Calculated properties

According to PBEsol+DMFT at 600 K with a fixed double counting, paramagnetic, Co2Te3 [R-3, no. 148] (double counting: fixed, bands: pbesol, kelvin: 600) has a paramagnet's gap by DMFT of 0.0 eV, a mass enhancement by DMFT of 1.37, an electronic heat capacity coefficient γ by DMFT, per formula unit of 11.8 mJ/(mol K²), a paramagnet's largest lasting local moment along one axis by DMFT of 0.40 μB and a largest instantaneous local moment along one axis by DMFT of 1.40 μB. According to PBEsol+DMFT at 600 K with a fixed double counting, paramagnetic, VMnGa5 [Cmmm, no. 65] has a paramagnet's gap by DMFT of 0.0 eV, a largest instantaneous local moment along one axis by DMFT of 2.91 μB and a paramagnet's largest lasting local moment along one axis by DMFT of 2.41 μB. According to r2SCAN+DMFT at 600 K with a fixed double counting, paramagnetic, Ti2TcFe [Fm-3m] has a paramagnet's gap by DMFT of 0.0 eV, a mass enhancement by DMFT of 1.22, an electronic heat capacity coefficient γ by DMFT, per formula unit of 10.6 mJ/(mol K²), an instantaneous local moment by DMFT of 1.664 μB and a lasting local moment by DMFT of 0.21 μB. At the r2SCAN+DMFT at 600 K, paramagnetic level, Mn5Si3C [P63/mcm, no. 193] (double counting: following, bands: r2scan, kelvin: 600) shows a paramagnet's gap by DMFT of 0.0 eV and a paramagnet's largest lasting local moment along one axis by DMFT of 0.79 μB.